With r2SCAN + SOC, we obtain for WSe₂ [P6̄m2, hexagonal] (remark: The undoped crystal's own electrons and holes change the coefficient by 10 μV/K or more up to 10¹⁸ per cm³ at 900 K, and the second set's often at heavier doping and lower temperature too. Those values hang on the gap, and on giving electrons and holes the same relaxation time. r2SCAN usually makes a gap too narrow. HSE06 gives these bands a gap of 1.42 eV) an intrinsic σ/τ at 600 K of 0.00018 ×10¹⁸ per Ω m s and an intrinsic σ/τ at 900 K of 0.013 ×10¹⁸ per Ω m s.

With r2SCAN + SOC, we obtain for Ga₂SiS [I4̄2d, tetragonal] an intrinsic σ/τ at 900 K of 0.00078 ×10¹⁸ per Ω m s.

Calculations on NaBa₄Bi₃O₁₂ [Im3̄m, cubic] with r2SCAN + SOC (remark: The undoped crystal's own electrons and holes change the coefficient by 10 μV/K or more up to 10¹⁸ per cm³ at 900 K, and the second set's often at heavier doping and lower temperature too. Those values hang on the gap, and on giving electrons and holes the same relaxation time. r2SCAN usually makes a gap too narrow. HSE06 gives these bands a gap of 2.13 eV) yield an intrinsic σ/τ at 900 K of 0.013 ×10¹⁸ per Ω m s.

With r2SCAN + SOC, we obtain for Ag₃AsS₄ [Pmn2₁, orthorhombic] (remark: The undoped crystal's own electrons and holes change the coefficient by 10 μV/K or more up to 10¹⁹ per cm³ at 900 K, and the second set's often at heavier doping and lower temperature too. Those values hang on the gap, and on giving electrons and holes the same relaxation time. r2SCAN usually makes a gap too narrow. HSE06 gives these bands a gap of 1.56 eV) an intrinsic a-axis conductivity normalised by the relaxation time τ at 600 K of 0.0021 ×10¹⁸ per Ω m s, an intrinsic a-axis conductivity normalised by the relaxation time τ at 900 K of 0.057 ×10¹⁸ per Ω m s, an undoped electrical conductivity over relaxation time along the b axis at 600 K of 0.0018 ×10¹⁸ per Ω m s, an undoped electrical conductivity over relaxation time along the b axis at 900 K of 0.047 ×10¹⁸ per Ω m s, a conductivity-to-relaxation-time ratio (undoped, c direction, 600 K) of 0.0014 ×10¹⁸ per Ω m s and a conductivity-to-relaxation-time ratio (undoped, c direction, 900 K) of 0.038 ×10¹⁸ per Ω m s.